Simulation summary

| Formula | Space group | Case | Functional | Remark | Result |
|---|---|---|---|---|---|
| La$_{2}$Zr$_{2}$O$_{7}$(110)/CsAuCl$_{3}$(112) stack | - | - | r2SCAN+rVV10 | - | work of separation 0.247 J/m²; shortest distance across 2.77 Å; interface dipole -0.259 eV |
| Ca2Al2Se5 | P-3m1 | Ge substituting for Al, 1 in 8 | HSE06+D3(BJ) | doubtful: it includes the strain energy of another functional's geometry | substitution energy 2.37 eV |
| W$_{2}$C(010)/NbSi$_{2}$(10$\bar{1}$1) stack | - | - | r2SCAN+rVV10 | - | work of separation 4.34 J/m²; shortest distance across 1.93 Å; contact potential -0.0378 eV |
| ZrRuTe | F$\bar{4}$3m | (110) facet | r²SCAN | - | surface ionization energy 3.84 eV |
| Bi$_{2}$MgTe$_{4}$ | R$\bar{3}$m | - | r2SCAN+rVV10 | without LO-TO splitting | highest zone-center phonon frequency 214 cm-1 |
| ScPd$_{15}$Zn$_{4}$ | P4/mmm | - | r²SCAN | - | theoretical band gap 0.00 eV |
| V3GeSi5 | I4mm | - | PBEsol | - | theoretical band gap 0.00 eV |
| Ba$_{2}$TaN$_{3}$ | Cmcm | - | r²SCAN | has imaginary modes | most imaginary phonon frequency -82 cm-1; highest phonon frequency 1003 cm-1; highest longitudinal phonon frequency at gamma 1003 cm-1 |
| Al(100)/TlInSe$_{2}$(100) stack, fit 4 | - | - | r2SCAN+rVV10 | - | shortest distance across 2.57 Å; interface dipole -0.331 eV |
| CdSiP$_{2}$ chalcopyrite | - | - | BLYP | - | lowest optical phonon at the zone centre (negative if imaginary) 69.95 cm⁻¹ |
| Sr6YSc(BO3)6 | R-3 | at 600 K | r²SCAN | - | cubic forces at classical thermal displacements percent of harmonic 19; four phonon percent of heat carrying phonons scattering 23; tunnelling percent of conductivity 50 |
| alpha-SnSe | Pnma | N$_\text{Se}$ defect, in the growth that favours it most | r2SCAN+rVV10 with HSE06 band edges | - | formation energy with Fermi level in mid gap 2.12 eV |